Ba2BiNbO6 (I4/m, tetragonal) / DFT-PBEsol / unit cell volume 309.3 Å³ / number of formula units Z 2
NbSi (Cmcm) / rMS-RPBEl / cell volume V (Z = 4) 122.7 Å³
CuInNi (P3m1, trigonal) / DFT-PBEsol / cell volume V 41.78 Å³ / number of atoms in the cell 3
As2BiSc4Te (Cmmm, orthorhombic) / MS1 / unit-cell volume 376.1 Å³ / number of formula units Z 2
O6Pb2TaZr (P4/mmm, tetragonal) / MACE-MPA-0 (machine-learned potential) / cell volume V (Z = 1) 142.9 Å³
B6ScTa4 (Cmmm, orthorhombic) / DFT-r2SCAN / unit cell volume 238.0 Å³ / number of formula units Z 2
BeMnO2 (I-42d) / DFT-r2SCAN (remark: not the ground state) / volume of the unit cell (16 atoms) 153.6 Å³ / volume per atom 9.599 Å³
BiNaRb2 (P63/mmc, hexagonal) / BEEF-vdW / unit cell volume 376.1 Å³ / number of atoms in the cell 8 / volume per atom 47.02 Å³
InN3P2 (P6/mmm, hexagonal) / rev-vdW-DF2 / cell volume V 78.85 Å³ / number of atoms in the cell 6
F6H6Na2O (P21/c, monoclinic) / HSE06+D3 / unit cell volume (60 atoms) 616.8 Å³
AlLuSi2 (P-3m1, trigonal) / DFT-PBEsol / unit cell volume (Z = 2) 146.5 Å³
Sc3ZnAl7Ge (Pmmm) / DFT-r2SCAN / cell volume V 202.8 Å³ / number of formula units Z 1 / volume per atom 16.90 Å³
HgPb2S4Zn (P3m1, trigonal) / HISS / unit cell volume 222.9 Å³ / number of formula units Z 1
klockmannite CuSe / DFT (LDA) / cell volume V (Z = 6) 226.0 Å³ / volume per atom 18.84 Å³
GeSb4Se8Sn (P2/m, monoclinic) / DFT-r2SCAN / unit cell volume 368.1 Å³ / number of formula units Z 1 / volume per atom 26.29 Å³
Nd6Zn5 (Immm, orthorhombic) / DFT-r2SCAN / volume of the unit cell (Z = 2) 580.1 Å³ / volume per atom 26.37 Å³